compound & space group & functional & result \\
\hline
SrPb$_3$S$_4$ & R-3m, rhombohedral & Hartree-Fock+SOC & volume of the conventional unit cell (hexagonal axes) 710.5 Å³; number of formula units Z 3 \\
TiSi$_2$N$_4$ & P-3m1, trigonal & HSE06 & unit-cell volume (7 atoms) 76.02 Å³ \\
tetragonal double perovskite strontium zinc tungstate & - & r2SCAN & unit cell volume (Z = 2) 249.6 Å³ \\
Mg$_3$PAs & Cmme, orthorhombic & AM05 & conventional cell volume (20 atoms) 461.1 Å³ \\